[PET-OMAD-S (machine-learned potential)] delafossite CuGaO2, pressurized to 5 GPa: absolute entropy at 298.15 K = 83.24 J/(mol K) [measured: CuGaO2 (R-3m) at ambient pressure: standard entropy 83.3 J/(mol K) (298 K)]
[PET-OMAD-S (machine-learned potential)] α-Mg3Bi2: absolute entropy at 298.15 K = 209.85 J/(mol K) [measured: standard entropy 191.9 J/(mol K) (298 K)]
[PBEsol] tetragonal Se1 Si1 Ti1 (space group P4/nmm, tetragonal): absolute entropy at 298.15 K = 71.79 J/(mol K)
[PET-OMAD-S (machine-learned potential)] tetragonal B3 N2 P1 (space group I-4m2, tetragonal): absolute entropy at 298.15 K = 36.318 J/(mol K)